First-principles data

When monoclinic PbCd2S3 [C2/c, No. 15] is calculated with DFT (r2SCAN), the average distance from the S site to its 6 nearest neighbors is 2.821 Å.